Crystal & Space group & Case & Theory & Remark & Formation energy with Fermi level in mid gap [eV] \\
\hline
monoclinic Cu$_2$GeS$_3$ & Cc & H$_{\mathrm{i}}$, at the chemical potential limit most favorable to the defect & r²SCAN with HSE06 band edges & - & 1.63 \\
MgCdTe2 & Pmn21 & Te vacancy, site 2a at 0 0.41 0.88, in the growth that favours it most & r²SCAN+rVV10 with HSE06 band edges & further charges may be stable & 1.95 \\
Li$_2$TaNbO$_6$ & R3 & H$_{\mathrm{i}}$, at the chemical potential limit most favorable to the defect & r²SCAN with HSE06 band edges & - & -0.01 \\
Tb$_2$S$_3$ & Pnma & N$_{\mathrm{S}}$, Wyckoff 4c, x = 0.12, y = 0.25, z = 0.94, in the chemical potential limit that most favors the defect & r²SCAN with HSE06 band edges & - & 1.77 \\
Mo2Se3S & P3m1 & interstitial Se, in the growth that favours it most & r²SCAN+rVV10 with HSE06 band edges & - & 3.73 \\
Hg$_3$Se$_2$Cl$_2$ & I2$_1$3 & F$_{\mathrm{Se}}$, at the chemical potential limit most favorable to the defect & r²SCAN+rVV10 with HSE06 band edges & - & 0.67 \\
Mo$_2$SeS$_3$ & P3m1 & F$_{\mathrm{Se}}$, at the chemical potential limit most favorable to the defect & r²SCAN+rVV10 with HSE06 band edges & further charges may be stable & 1.17 \\
TmOI & P4/nmm & I$_{\mathrm{i}}$, at the chemical potential limit most favorable to the defect & r²SCAN+rVV10 with HSE06 band edges & further charges may be stable & 3.58 \\